rev-vdW-DF2 predicts that NbPt₂SSe₅ (space group P3m1) (under 1 GPa) has a density of states within about 0.2 eV of the Fermi energy of 0.355 states/eV per atom.

HSE06 hybrid DFT predicts that Fe on Y's site in Y2TeSe2 (space group Immm) has a (1−/0) acceptor level above the valence band of 0.54 eV and a (1−/0) acceptor level below the conduction band of 1.60 eV.

HSE06 hybrid DFT predicts that intermetallic V₂Al (space group Cmcm) has a lowest zone-center optical phonon frequency (negative if imaginary) of -127.3 cm⁻¹.

r2SCAN meta-GGA gives the calcium iridium platinum germanide Ca₂Ir₃PtGe₄ (space group P4̄m2) an interband ε2 at 0.5 eV of 52, an interband ε2 at 0.75 eV of 63, an interband ε2 at 1 eV of 43, an interband ε2 at 1.25 eV of 39, an interband ε2 at 1.5 eV of 31 and an interband ε2 at 2 eV of 11.

r2SCAN meta-GGA predicts that the (101̄0) facet of titanium vanadium silicide Ti₃V₂Si₃ (space group P6₃/mcm) has a surface energy γ of 2.52 J m⁻².

rVV10 gives C₁₀H₁₀Br₂N₂ (space group P1̄) (under 2 GPa) a maximum first-shell bond length around carbon of 1.471 Å and a volume strain εV of -10.48 %.

HSE06 hybrid DFT predicts that Ba5Ta2O10 (space group Cmc21) has an ε_inf of 3.74, an index of refraction of 1.93, an optical birefringence of 0.051, a reflectance in the transparent region below the gap of 0.101 and an electronic polarizability of 33.3 Å³ per formula unit.

r2SCAN+U gives MnPO4 (space group C2/c) a ΔHf of -2.28 eV per atom.